{"compound": "LuBi2O4Br", "space_group": "P4/mmm, tetragonal", "system": "evaluated at temperature T = 600 K", "method": "r2SCAN", "Λ_median of heat-carrying phonons [nm]": 12, "median velocity of the phonons responsible for heat conduction [km s⁻¹]": 2.1, "median heat-carrier lifetime [ps]": 5.9}
{"compound": "YRhTeO6", "space_group": "P-31c, trigonal", "system": "evaluated at temperature T = 600 K", "method": "r2SCAN", "Λ_median of heat-carrying phonons [nm]": 24, "median velocity of the phonons responsible for heat conduction [km s⁻¹]": 3.1, "median heat-carrier lifetime [ps]": 7.1}
{"compound": "Sr2NbN3", "space_group": "C2/c", "system": "at 600 K", "method": "r2SCAN", "Λ_median of heat-carrying phonons [nm]": 7.3, "median velocity of the phonons responsible for heat conduction [km s⁻¹]": 2.5, "median heat-carrier lifetime [ps]": 3.0}
{"compound": "α-La2W2O9", "system": "evaluated at temperature T = 300 K", "method": "r2SCAN", "Λ_median of heat-carrying phonons [nm]": 9.4, "median velocity of the phonons responsible for heat conduction [km s⁻¹]": 2.2, "median heat-carrier lifetime [ps]": 4.0}
{"compound": "BaCuP2O7", "space_group": "P-1, triclinic", "system": "evaluated at temperature T = 600 K", "method": "r2SCAN", "Λ_median of heat-carrying phonons [nm]": 4.9, "median velocity of the phonons responsible for heat conduction [km s⁻¹]": 2.3, "median heat-carrier lifetime [ps]": 1.9}
{"compound": "La2FeSbO7", "space_group": "Imma, orthorhombic", "system": "evaluated at temperature T = 600 K", "method": "r2SCAN+U", "Λ_median of heat-carrying phonons [nm]": 7.4, "median velocity of the phonons responsible for heat conduction [km s⁻¹]": 3.0, "median heat-carrier lifetime [ps]": 2.1}
{"compound": "V2Co2GaSb", "space_group": "I-42d, tetragonal", "system": "evaluated at temperature T = 600 K", "method": "r2SCAN", "Λ_median of heat-carrying phonons [nm]": 36, "median velocity of the phonons responsible for heat conduction [km s⁻¹]": 3.1, "median heat-carrier lifetime [ps]": 11}
{"compound": "Al2TeS2", "space_group": "I4_1md, tetragonal", "system": "evaluated at temperature T = 300 K", "method": "r2SCAN+rVV10", "Λ_median of heat-carrying phonons [nm]": 150, "median velocity of the phonons responsible for heat conduction [km s⁻¹]": 2.3, "median heat-carrier lifetime [ps]": 65}
{"compound": "LiPr2OsO6", "space_group": "P2_1/c, monoclinic", "system": "evaluated at temperature T = 600 K", "method": "r2SCAN", "Λ_median of heat-carrying phonons [nm]": 16, "median velocity of the phonons responsible for heat conduction [km s⁻¹]": 2.6, "median heat-carrier lifetime [ps]": 4.7}
{"compound": "CaO", "space_group": "P6_3/mmc, hexagonal", "system": "evaluated at temperature T = 300 K", "method": "r2SCAN", "Λ_median of heat-carrying phonons [nm]": 76, "median velocity of the phonons responsible for heat conduction [km s⁻¹]": 4.3, "median heat-carrier lifetime [ps]": 17}
{"compound": "MgZnO2", "space_group": "Pmc21", "system": "at 300 K", "method": "r2SCAN", "Λ_median of heat-carrying phonons [nm]": 110, "median velocity of the phonons responsible for heat conduction [km s⁻¹]": 3.2, "median heat-carrier lifetime [ps]": 32}
{"compound": "Hf2Ge", "space_group": "I4/mcm, tetragonal", "system": "evaluated at temperature T = 300 K", "method": "r2SCAN", "Λ_median of heat-carrying phonons [nm]": 95, "median velocity of the phonons responsible for heat conduction [km s⁻¹]": 2.4, "median heat-carrier lifetime [ps]": 37}
{"compound": "Tm2OS2", "space_group": "P2_1/c, monoclinic", "system": "evaluated at temperature T = 300 K", "method": "r2SCAN", "Λ_median of heat-carrying phonons [nm]": 44, "median velocity of the phonons responsible for heat conduction [km s⁻¹]": 2.2, "median heat-carrier lifetime [ps]": 17}
{"compound": "FeScIrO6", "space_group": "P-31c, trigonal", "system": "evaluated at temperature T = 300 K", "method": "r2SCAN+U", "Λ_median of heat-carrying phonons [nm]": 38, "median velocity of the phonons responsible for heat conduction [km s⁻¹]": 3.2, "median heat-carrier lifetime [ps]": 10}
{"compound": "GdBi2O4Cl", "space_group": "P4/mmm, tetragonal", "system": "evaluated at temperature T = 600 K", "method": "r2SCAN", "Λ_median of heat-carrying phonons [nm]": 9.8, "median velocity of the phonons responsible for heat conduction [km s⁻¹]": 2.1, "median heat-carrier lifetime [ps]": 4.8}
{"compound": "alpha-BiAsO4", "system": "evaluated at temperature T = 300 K", "method": "r2SCAN", "Λ_median of heat-carrying phonons [nm]": 6.1, "median velocity of the phonons responsible for heat conduction [km s⁻¹]": 1.8, "median heat-carrier lifetime [ps]": 3.3}